r2SCAN+U predicts that Cu2FeI4 (space group I-42m, #121) has a largest atomic moment of 3.57 μB, a magnetisation of 0.00 T and a lead of parallel spins over the best other order of -2 meV per magnetic atom.
r2SCAN+U+rVV10 predicts that MnPtBr6 (space group R-3) has a largest atomic moment of 4.52 μB, a magnetisation of 0.00 T and a lead of parallel spins over the best other order of -7 meV per magnetic atom.